First-principles data

Compound & Symmetry & Method & Result \\
\hline
monoclinic RbMg2In2Cl7 & C2/m, monoclinic & r2SCAN+rVV10 & unsigned quadrupole coupling constant (QCC) of Mg 1.44 MHz; highest nuclear quadrupole resonance frequency of magnesium 0.433 MHz; V_zz at the In nucleus -3.10 ×10²¹ V/m²; quadrupole asymmetry parameter for indium 0.79; unsigned quadrupole coupling constant (QCC) of In 57.9 MHz; highest nuclear quadrupole resonance frequency of indium 9.13 MHz \\
hexagonal HfAlB4 & P6/mmm, hexagonal & r2SCAN & unsigned quadrupole coupling constant (QCC) of Al 2.14 MHz; highest nuclear quadrupole resonance frequency of aluminum 0.641 MHz; V_zz at the B nucleus 0.62 ×10²¹ V/m²; quadrupole asymmetry parameter for boron 0.00; unsigned quadrupole coupling constant (QCC) of B 0.608 MHz; highest nuclear quadrupole resonance frequency of boron 0.304 MHz \\
trigonal YAg2ScO4 & P-3m1, trigonal & r2SCAN & unsigned quadrupole coupling constant (QCC) of Sc 27.6 MHz; highest nuclear quadrupole resonance frequency of scandium 5.91 MHz \\
ye'elimite (Ca4Al6O12(SO4)) & I-43m, cubic & r2SCAN & unsigned quadrupole coupling constant (QCC) of Al 2.35 MHz; highest nuclear quadrupole resonance frequency of aluminum 0.706 MHz; V_zz at the S nucleus 0.00 ×10²¹ V/m² \\
Rb2AlPu3O12 & C2/m & r2SCAN+U & unsigned quadrupole coupling constant (QCC) of Al 4.74 MHz; highest nuclear quadrupole resonance frequency of aluminum 1.42 MHz \\
LaCu2Al3 & Cmcm & r2SCAN & unsigned quadrupole coupling constant (QCC) of Cu 8.96 MHz; highest nuclear quadrupole resonance frequency of copper 4.61 MHz \\
tetragonal ErBi2O4Br & P4/mmm, tetragonal & r2SCAN & unsigned quadrupole coupling constant (QCC) of O 3.87 MHz; highest nuclear quadrupole resonance frequency of oxygen 1.04 MHz; V_zz at the Br nucleus 4.82 ×10²¹ V/m²; quadrupole asymmetry parameter for bromine 0.00; unsigned quadrupole coupling constant (QCC) of Br 36.0 MHz; highest nuclear quadrupole resonance frequency of bromine 18.0 MHz \\
CuSbF6 & P-31c & r2SCAN & unsigned quadrupole coupling constant (QCC) of Sb 13.8 MHz; highest nuclear quadrupole resonance frequency of antimony 4.14 MHz; V_zz at the F nucleus 16.8 ×10²¹ V/m²; quadrupole asymmetry parameter for fluorine 0.10 \\
tetragonal CaPdAlGe2 & I-4m2, tetragonal & r2SCAN & unsigned quadrupole coupling constant (QCC) of Pd 34.4 MHz; highest nuclear quadrupole resonance frequency of palladium 10.3 MHz; V_zz at the Al nucleus -0.95 ×10²¹ V/m²; quadrupole asymmetry parameter for aluminum 0.00; unsigned quadrupole coupling constant (QCC) of Al 3.38 MHz; highest nuclear quadrupole resonance frequency of aluminum 1.01 MHz \\
hexagonal V2PdC & P63/mmc, hexagonal & r2SCAN & unsigned quadrupole coupling constant (QCC) of Pd 47.5 MHz; highest nuclear quadrupole resonance frequency of palladium 14.3 MHz; V_zz at the C nucleus 0.06 ×10²¹ V/m²; quadrupole asymmetry parameter for carbon 0.00 \\
tetragonal MnNiPd2 & P4/mmm, tetragonal & r2SCAN & unsigned quadrupole coupling constant (QCC) of Ni 8.38 MHz; highest nuclear quadrupole resonance frequency of nickel 4.19 MHz; V_zz at the Pd nucleus 2.28 ×10²¹ V/m²; quadrupole asymmetry parameter for palladium 0.56; unsigned quadrupole coupling constant (QCC) of Pd 36.5 MHz; highest nuclear quadrupole resonance frequency of palladium 10.4 MHz \\
monoclinic CsLaGeSe4 & P21, monoclinic & r2SCAN+rVV10 & unsigned quadrupole coupling constant (QCC) of La 33.2 MHz; highest nuclear quadrupole resonance frequency of lanthanum 7.00 MHz; V_zz at the Ge nucleus -2.23 ×10²¹ V/m²; quadrupole asymmetry parameter for germanium 0.56; unsigned quadrupole coupling constant (QCC) of Ge 10.6 MHz; highest nuclear quadrupole resonance frequency of germanium 1.72 MHz \\
NaSrFe4As4 & Cmmm & r2SCAN & unsigned quadrupole coupling constant (QCC) of Sr 14.1 MHz; highest nuclear quadrupole resonance frequency of strontium 2.33 MHz; V_zz at the Fe nucleus 3.00 ×10²¹ V/m²; quadrupole asymmetry parameter for iron 0.89 \\
tetragonal CaLa2YCo & P4/mmm, tetragonal & r2SCAN & unsigned quadrupole coupling constant (QCC) of La 33.3 MHz; highest nuclear quadrupole resonance frequency of lanthanum 6.90 MHz; V_zz at the Y nucleus -14.8 ×10²¹ V/m²; quadrupole asymmetry parameter for yttrium 0.00; V_zz at the Co nucleus -7.81 ×10²¹ V/m²; quadrupole asymmetry parameter for cobalt 0.00 \\
hexagonal Pd6ZnSb2 & P-62m, hexagonal & r2SCAN & unsigned quadrupole coupling constant (QCC) of Sb 194 MHz; highest nuclear quadrupole resonance frequency of antimony 58.3 MHz \\
tetragonal ZrNbMn2 & P4/mmm, tetragonal & r2SCAN & unsigned quadrupole coupling constant (QCC) of Nb 38.7 MHz; highest nuclear quadrupole resonance frequency of niobium 6.46 MHz; V_zz at the Mn nucleus -1.47 ×10²¹ V/m²; quadrupole asymmetry parameter for manganese 0.00; unsigned quadrupole coupling constant (QCC) of Mn 11.7 MHz; highest nuclear quadrupole resonance frequency of manganese 3.51 MHz \\